Calculated properties

## Ti₃NbMn₄ (No. 47)
HSE06 results
remark: doubtful: it includes the strain energy of another functional's geometry
energy relative to the ordered Fmmm structure: 3.216 meV atom⁻¹